Computed values

Within Boltzmann transport at a constant relaxation time (r2SCAN's bands fitted to HSE06's, with spin-orbit coupling), rock salt CdS (temperature: 600, bands: hse06, doping: 21) is found to have a power factor S²σ at optimal hole doping at 600 K for a relaxation time of 10 fs of 227.7 μW/(cm K²), a best-axis power factor S²σ at optimal hole doping at 600 K for a relaxation time of 10 fs of 227.7 μW/(cm K²) and a thermoelectric power factor (PF) anisotropy ratio, best/worst axis, with hole doping optimised for the best axis (T = 600 K) of 1.0.

Within r2SCAN, against HSE06's band edges, an interstitial Li atom in Hf3GeO8 in I-42m is found to have a donor ionization energy of 1.37 eV, an acceptor charge transition level referenced to the VBM of 5.01 eV and a depth of the defect's deepest level from the nearer band edge of 1.37 eV.

Within DD-r2SCANH with spin-orbit coupling, Ba2SiTe4 in P21/m is found to have a calculated bandgap of 2.11 eV.

TiNi2Al5 in I4/mmm was studied in r2SCAN meta-GGA, where its formation energy per atom equals -0.57 eV/atom.

BaCoO2 in P3121 was studied in r2SCAN+U and HSE06, where its static dielectric constant ε0 equals 13.1.

half-Heusler ZnNiSb was studied in MACE-MPA-0 (machine-learned potential), where its formation energy per atom equals -0.23 eV/atom.

Within HSE06 hybrid DFT, ordered GaP0.2As0.8 in I-4 (remark: without LO-TO splitting) is found to have a highest phonon wavenumber at q = 0 (without LO–TO splitting) of 356 cm^-1.

Within r2SCAN+U, Li2CdFeF6 in P1 is found to have a convex hull distance ΔE_hull of 43 meV atom⁻¹ and a calculated density of 4.37 g/cm^3.